Simulation summary

compound, symmetry, system, theory, remark, result
orthorhombic Ba4GaO, "Pmn2_1, #31", "neutral oxygen-site vacancy (VO), pure-element reservoirs, 24-atom supercell", HSE, doubtful: it includes the strain energy of another functional's geometry, defect formation energy 5.05 eV
hexagonal ScPt3Al2, "P6_3/mmc, #194", "(10-10) facet, 3.7 Å thick film", LDA, -, N(E) within ~0.2 eV of EF 0.625 states/eV per atom
tetragonal Ti4TaGe3, "I4/mcm, #140", -, r²SCAN, -, electric field gradient Vzz at Ti 1.43 ×10²¹ V/m²; quadrupole asymmetry parameter for titanium 0.88; abs(CQ) for Ti 8.53 MHz; highest nuclear quadrupole resonance frequency of titanium 1.67 MHz; electric field gradient Vzz at Ta -3.67 ×10²¹ V/m²; quadrupole asymmetry parameter for tantalum 0.00
Ta3CoB4, P-6m2, -, r²SCAN, -, net magnetization 0.00 Bohr magnetons per atom